First-principles data

Crystal & Symmetry & Case & Method & Result \\
\hline
Sc2Hf2BiSb & No. 107 & - & DFT-r2SCAN & field gradient Vzz (Hf) -12.6 ×10²¹ V/m²; field gradient's asymmetry (Hf) 0.25; quadrupole coupling size (Hf) 1028 MHz; highest NQR line (Hf) 219 MHz; field gradient Vzz (Bi) 5.54 ×10²¹ V/m²; field gradient's asymmetry (Bi) 0.00 \\
Ca2GdO3 & No. 164 & - & DFT-r2SCAN & volume 14.0 Å³/atom \\
BaAlF5 (barium pentafluoroaluminate) & No. 19 & - & DFT-r2SCAN & vibrational free energy (50 K) 56 meV/atom; vibrational free energy (100 K) 54 meV/atom; vibrational free energy (200 K) 42 meV/atom; vibrational free energy (298 K) 22 meV/atom; vibrational free energy (600 K) -78 meV/atom; vibrational free energy (1000 K) -266 meV/atom \\
Na2LaBiTe4 & No. 10 & - & r2SCAN+rVV10 & hole mass (at 15° from a) 0.35 m_e; hole mass (at 15° from the normal to the ab plane) 0.81 m_e; hole mass (along b) 1.1 m_e \\
Ca4TiN4 & P-1 & interstitial N, in the growth that favours it most & r2SCAN with HSE06 band edges & formation energy with Fermi level at valence band top (charge +1) 0.73 eV; formation energy with Fermi level at valence band top (charge 0) 1.52 eV; formation energy with Fermi level at valence band top (charge -1) 3.20 eV; formation energy with Fermi level at valence band top (charge -2) 6.14 eV \\
PtCu2Al3 & No. 123 & - & DFT-r2SCAN & density of states within about 0.2 eV of the Fermi level 0.230 states/eV per atom \\
W2TaAl3 & Cmmm & - & optB88-vdW & calculated band gap 0.00 eV \\
LiSc3O4 & Pm-3m & - & r2SCAN+rVV10 & bulk modulus 189 GPa \\